Computed values

NbGa2Al in I-4m2 was studied in DFT-r2SCAN, where its shear modulus equals 106 GPa, its tensile modulus equals 254 GPa, its Poisson's ratio ν equals 0.19, its calculated density equals 6.87 g/cm^3, its incompressibility K equals 138 GPa and its universal anisotropy equals 0.20.
Sr2RuZnN in P4/mmm was studied in DFT-r2SCAN, where its nitrogen electric field gradient (V_zz) equals -5.51 ×10²¹ V/m², its N quadrupolar asymmetry parameter η_Q equals 0.00, its unsigned quadrupole coupling constant (QCC) of N equals 2.72 MHz and its highest NQR transition frequency for N equals 2.04 MHz.